DFT results

We ran HSE06 on F replacing O (F<sub>O</sub>) in cubic Ba<sub>2</sub>InSbO<sub>6</sub> (#225) and found that its (0/+) level relative to the valence band maximum is 2.62 eV and its (0/+) level's depth below the conduction band minimum is 0.00 eV.

We ran HSE06 on a native Si interstitial (Si<sub>i</sub>) in monoclinic Na<sub>2</sub>BeSiO<sub>4</sub> (#14) and found that its (0/2+) level relative to the valence band maximum is 4.30 eV, its (0/2+) level's depth below the conduction band minimum is 2.22 eV, its (-/0) level relative to the valence band maximum is 5.09 eV and its (-/0) level's depth below the conduction band minimum is 1.44 eV.

When Cl replacing O (Cl<sub>O</sub>) in monoclinic SrSeO<sub>3</sub> (#14) (4e site (0.35, -0.06, 0.77)) is calculated with HSE06, the (0/+) level relative to the valence band maximum is 2.51 eV, the (0/+) level's depth below the conduction band minimum is 3.37 eV, the (-/0) level relative to the valence band maximum is 3.02 eV and the (-/0) level's depth below the conduction band minimum is 2.87 eV.

We ran HSE06 on Cl replacing O (Cl<sub>O</sub>) in amorphous Al<sub>25</sub>Hf<sub>12.5</sub>O<sub>62.5</sub> (⟨…⟩ over sites) (remark: this method failed its lab check; a learned potential made the glass; the carrier often lies away from the defect) and found that its (0/+) level relative to the valence band maximum is 4.80 eV, its (0/+) level's depth below the conduction band minimum is 0.93 eV, its (-/0) level relative to the valence band maximum is 4.54 eV, its (-/0) level's depth below the conduction band minimum is 1.19 eV, its (-/+) level relative to the valence band maximum is 4.67 eV and its (-/+) level's depth below the conduction band minimum is 1.06 eV.

We ran HSE06 on the S vacancy (V<sub>S</sub>) in rhombohedral Cd<sub>4</sub>ZnS<sub>5</sub> (#160) (site at 0 0 0.45, multiplicity 3, Wyckoff letter a) (remark: further charges may be stable) and found that its (0/2+) level relative to the valence band maximum is 1.70 eV and its (0/2+) level's depth below the conduction band minimum is 0.50 eV.

When Te replacing Sb (Te<sub>Sb</sub>) in orthorhombic BaSbO(BO<sub>3</sub>) (#62) is calculated with r2SCAN with HSE06 band edges, the (-/+) level relative to the valence band maximum is 2.76 eV, the (-/+) level's depth below the conduction band minimum is 2.07 eV, the (3-/-) level relative to the valence band maximum is 2.94 eV and the (3-/-) level's depth below the conduction band minimum is 1.90 eV.

We ran r2SCAN+rVV10 with HSE06 band edges on the Bi vacancy (V<sub>Bi</sub>) in tetragonal Al<sub>2</sub>BiSb (#122) (remark: further charges may be stable) and found that its (-/+) level relative to the valence band maximum is 0.47 eV, its (-/+) level's depth below the conduction band minimum is 0.80 eV, its (3-/-) level relative to the valence band maximum is 0.74 eV and its (3-/-) level's depth below the conduction band minimum is 0.53 eV.

We ran DD-RSH-CAM on Sn replacing In (Sn<sub>In</sub>) in trigonal Ag<sub>2</sub>InGaO<sub>4</sub> (#164) and found that its (0/+) level relative to the valence band maximum is 2.37 eV and its (0/+) level's depth below the conduction band minimum is 0.05 eV.

We ran HSE06 on antisite Bi on the Al sublattice in bismuth aluminum oxide Bi<sub>3</sub>Al<sub>5</sub>O<sub>12</sub> (Ia-3d) (site 16a at 0 0 0) (remark: further charges may be stable) and found that its (0/2+) level relative to the valence band maximum is 1.32 eV and its (0/2+) level's depth below the conduction band minimum is 3.05 eV.

We ran r2SCAN on C on O's site next to N on O's site in monoclinic HfO2 (P21/c) (remark: C_O–N_O(+7) may not be converged; the host may rearrange around C_O–N_O(+5); a level of C_O–N_O may be missing) and found that its (5+/7+) level relative to the valence band maximum is -0.57 eV.

When Ag replacing Zn adjacent to Mg replacing Zn (Ag<sub>Zn</sub>–Mg<sub>Zn</sub>) in B4 ZnO is calculated with r2SCAN, the (0/+) level relative to the valence band maximum is -0.13 eV and the (-/0) level relative to the valence band maximum is 0.48 eV.

When Sn replacing Sb (Sn<sub>Sb</sub>) in wurtzite InSb is calculated with r2SCAN+rVV10 with HSE06 band edges, the (-/0) level relative to the valence band maximum is 0.03 eV and the (-/0) level's depth below the conduction band minimum is 0.34 eV.

When In-site Ir in InGaZnO glass (atomic ratio In:Ga:Zn:O = 14.3:14.3:14.3:57.1) (mean over sites) is calculated with r2SCAN (remark: the same calculation in HSE06 failed its lab check; a learned potential made the glass), the (+/2+) level relative to the valence band maximum is 0.60 eV, the (0/+) level relative to the valence band maximum is 1.40 eV, the (-/0) level relative to the valence band maximum is 2.43 eV, the (2-/-) level relative to the valence band maximum is 2.56 eV and the (2-/0) level relative to the valence band maximum is 2.49 eV.

We ran HSE06 on interstitial N in amorphous Si2N2O (mean over sites) (remark: this method failed its lab check in oxides; a learned potential made the glass) and found that its (-/+) level relative to the valence band maximum is 1.33 eV and its (-/+) level's depth below the conduction band minimum is 3.35 eV.

We ran HSE06 on I replacing As (I<sub>As</sub>) in ZB GaAs and found that its (+/2+) level relative to the valence band maximum is 1.33 eV, its (+/2+) level's depth below the conduction band minimum is 0.02 eV and its (0/+) level's depth below the conduction band minimum is 0.00 eV.

We ran r2SCAN on B replacing Si adjacent to F at an interstitial site (B<sub>Si</sub>–F<sub>i</sub>) in zinc-blende SiGe (long-range-ordered alloy) (remark: B_Si–F_i(0) can rearrange into a lower defect; B_Si–F_i can rearrange into a lower defect) and found that its (2-/0) level relative to the valence band maximum is 0.64 eV.